Formula	Symmetry	Method	Result	experiment
Y2MnNiAl4	#38	r2SCAN	E_above_hull 69 meV/atom; energy of cohesion 4.31 eV/atom; DOS at the Fermi level 0.34 per eV per atom; Sommerfeld constant without mass enhancement 6.48 mJ/(mol K²); D_calc 4.49 g cm⁻³	-
Ca2IrCu2	#15	r2SCAN	E_above_hull 66 meV/atom; energy of cohesion 4.04 eV/atom; DOS at the Fermi level 0.39 per eV per atom; Sommerfeld constant without mass enhancement 4.60 mJ/(mol K²); D_calc 6.88 g cm⁻³; energy of formation including the spin-orbit interaction -0.214 eV/atom	-
PdSe2	#166	r2SCAN+rVV10	E_above_hull 19 meV/atom; energy of cohesion 3.59 eV/atom; DOS at the Fermi level 0.33 per eV per atom; Sommerfeld constant without mass enhancement 2.34 mJ/(mol K²); D_calc 6.98 g cm⁻³	PdSe2 (distorted pyrite-type orthorhombic, Pbca): density 6.77 g/cm³
ScHf2Co9	#166	r2SCAN	E_above_hull 44 meV/atom; energy of cohesion 5.13 eV/atom; DOS at the Fermi level 0.98 per eV per atom; Sommerfeld constant without mass enhancement 27.7 mJ/(mol K²); D_calc 9.79 g cm⁻³; energy of formation including the spin-orbit interaction -0.194 eV/atom	-
NbW2Ir3	P4/mmm	r2SCAN	E_above_hull 62 meV/atom; energy of cohesion 7.69 eV/atom; DOS at the Fermi level 0.53 per eV per atom; Sommerfeld constant without mass enhancement 7.50 mJ/(mol K²); D_calc 18.89 g cm⁻³; energy of formation including the spin-orbit interaction -0.387 eV/atom	-
YCu8In3	R3m	r2SCAN	E_above_hull 12 meV/atom; energy of cohesion 3.70 eV/atom; DOS at the Fermi level 0.19 per eV per atom; Sommerfeld constant without mass enhancement 5.3 mJ/(mol K²); D_calc 8.64 g cm⁻³	-
Mg3Ga2Al2	#71	r2SCAN	E_above_hull 59 meV/atom; energy of cohesion 2.63 eV/atom; DOS at the Fermi level 0.33 per eV per atom; Sommerfeld constant without mass enhancement 5.39 mJ/(mol K²); D_calc 3.40 g cm⁻³	-
hexagonal MnSb	-	r2SCAN	E_above_hull 0.0 meV/atom; energy of cohesion 3.12 eV/atom; DOS at the Fermi level 0.41 per eV per atom; Sommerfeld constant without mass enhancement 1.92 mJ/(mol K²); D_calc 6.79 g cm⁻³; energy of formation including the spin-orbit interaction -0.234 eV/atom	density 6.9 g/cm³ (hexagonal, 298 K), formation enthalpy -27.2 kJ/mol (hexagonal, 298 K)
Zr3Ir2Zn	#51	r2SCAN	E_above_hull 66 meV/atom; energy of cohesion 6.19 eV/atom; DOS at the Fermi level 0.39 per eV per atom; Sommerfeld constant without mass enhancement 5.52 mJ/(mol K²); D_calc 11.09 g cm⁻³; energy of formation including the spin-orbit interaction -0.722 eV/atom	-
Ca2MgPt7P3	#119	r2SCAN	E_above_hull 0.0 meV/atom; energy of cohesion 5.32 eV/atom; DOS at the Fermi level 0.27 per eV per atom; Sommerfeld constant without mass enhancement 8.5 mJ/(mol K²); D_calc 11.88 g cm⁻³; energy of formation including the spin-orbit interaction -0.996 eV/atom	-
ZrS	#129	r2SCAN	E_above_hull 197 meV/atom; energy of cohesion 5.99 eV/atom; DOS at the Fermi level 0.67 per eV per atom; Sommerfeld constant without mass enhancement 3.14 mJ/(mol K²); D_calc 5.68 g cm⁻³	-
ScTi2V	#123	r2SCAN	E_above_hull 87 meV/atom; energy of cohesion 4.44 eV/atom; DOS at the Fermi level 0.80 per eV per atom; Sommerfeld constant without mass enhancement 7.52 mJ/(mol K²); D_calc 4.27 g cm⁻³	-
La6SnSe5	#12	r2SCAN+rVV10	E_above_hull 2 meV/atom; energy of cohesion 5.59 eV/atom; DOS at the Fermi level 0.47 per eV per atom; Sommerfeld constant without mass enhancement 13.4 mJ/(mol K²); D_calc 6.34 g cm⁻³; energy of formation including the spin-orbit interaction -2.062 eV/atom	-
Ba2Zn3AlGe4	P-4m2	r2SCAN	E_above_hull 19 meV/atom; energy of cohesion 3.20 eV/atom; DOS at the Fermi level 0.16 per eV per atom; Sommerfeld constant without mass enhancement 3.9 mJ/(mol K²); D_calc 6.00 g cm⁻³	-
La2GaAl2	#12	r2SCAN	E_above_hull 46 meV/atom; energy of cohesion 4.13 eV/atom; DOS at the Fermi level 0.63 per eV per atom; Sommerfeld constant without mass enhancement 7.45 mJ/(mol K²); D_calc 5.07 g cm⁻³	-
Eu4AmO(BO3)3	#8	r2SCAN	E_above_hull 2 meV/atom; energy of cohesion 6.28 eV/atom; DOS at the Fermi level 0.81 per eV per atom; Sommerfeld constant without mass enhancement 34.2 mJ/(mol K²); D_calc 6.77 g cm⁻³; energy of formation including the spin-orbit interaction -3.064 eV/atom	-
FePt5	#189	r2SCAN	E_above_hull 82 meV/atom; energy of cohesion 5.65 eV/atom; DOS at the Fermi level 0.68 per eV per atom; Sommerfeld constant without mass enhancement 9.66 mJ/(mol K²); D_calc 19.06 g cm⁻³; energy of formation including the spin-orbit interaction -0.131 eV/atom	-
Mo5Si3	P63/mcm	r2SCAN	E_above_hull 101 meV/atom; energy of cohesion 5.57 eV/atom; DOS at the Fermi level 0.83 per eV per atom; Sommerfeld constant without mass enhancement 15.76 mJ/(mol K²); D_calc 8.13 g cm⁻³	density 8.17 g/cm³ (hexagonal, stabilized by carbon)
Hf3AlC	#63	r2SCAN	E_above_hull 0.0 meV/atom; energy of cohesion 6.74 eV/atom; DOS at the Fermi level 0.48 per eV per atom; Sommerfeld constant without mass enhancement 5.70 mJ/(mol K²); D_calc 11.03 g cm⁻³; energy of formation including the spin-orbit interaction -0.686 eV/atom	-
La4SiAsS2	#10	r2SCAN+rVV10	E_above_hull 23 meV/atom; energy of cohesion 5.77 eV/atom; DOS at the Fermi level 0.27 per eV per atom; Sommerfeld constant without mass enhancement 5.04 mJ/(mol K²); D_calc 5.41 g cm⁻³	-
Y3IrIn	#69	r2SCAN	E_above_hull 67 meV/atom; energy of cohesion 5.04 eV/atom; DOS at the Fermi level 0.68 per eV per atom; Sommerfeld constant without mass enhancement 8.05 mJ/(mol K²); D_calc 7.41 g cm⁻³; energy of formation including the spin-orbit interaction -0.656 eV/atom	-
Co3Si	Cmcm	r2SCAN	E_above_hull 11 meV/atom; energy of cohesion 4.94 eV/atom; DOS at the Fermi level 0.47 per eV per atom; Sommerfeld constant without mass enhancement 4.44 mJ/(mol K²); D_calc 8.11 g cm⁻³	-
Ag3Sn4Se8	C2/m	r2SCAN+rVV10	E_above_hull 39 meV/atom; energy of cohesion 3.33 eV/atom; DOS at the Fermi level 0.33 per eV per atom; Sommerfeld constant without mass enhancement 11.9 mJ/(mol K²); D_calc 6.61 g cm⁻³; energy of formation including the spin-orbit interaction -0.329 eV/atom	-
CaScZn2	P4/mmm	r2SCAN	E_above_hull 12 meV/atom; energy of cohesion 2.58 eV/atom; DOS at the Fermi level 0.59 per eV per atom; Sommerfeld constant without mass enhancement 5.52 mJ/(mol K²); D_calc 4.24 g cm⁻³	-